First-principles data

Q: What does strained cells' levels (r2SCAN, without spin-orbit coupling) give for rhombohedral SbSiTe3 [R-3, no. 148]?
A: The electrons' deformation potential is 4.6 eV.

Q: What does strained cells' levels (r2SCAN, without spin-orbit coupling) give for Ga2SiTe [I-42d]?
A: The electrons' deformation potential is 2.4 eV.

Task: estimate the strained cells' levels (r2SCAN, without spin-orbit coupling) result for tetragonal ordered ZnTe0.8S0.2 [I-4, no. 82] (temperature: 900, bands: hse06, carriers: electrons, doping: 19).
Answer: electrons' deformation potential 7.0 eV

Task: estimate the strained cells' levels (r2SCAN, without spin-orbit coupling) result for chalcopyrite lithium indium selenide.
Answer: electrons' deformation potential 2.0 eV